{"formula": "Ca6Al2Sb", "sg": "Immm, orthorhombic", "xc": "r²SCAN", "wavelength of the reflectance dip [nm]": 610, "reflectivity at the bottom of the spectral dip [%]": 45}
{"formula": "La2Pd4InP3", "sg": "P-4m2, tetragonal", "xc": "r²SCAN", "wavelength of the reflectance dip [nm]": 650, "reflectivity at the bottom of the spectral dip [%]": 43}